Calculated properties

Q: What does r²SCAN give for CaPtInSn (Cmc21)?
A: The Fermi-level density of states is 0.29 per eV per atom.

Task: estimate the r²SCAN result for Y2CuAu3 (#99).
Answer: Fermi-level density of states 0.36 per eV per atom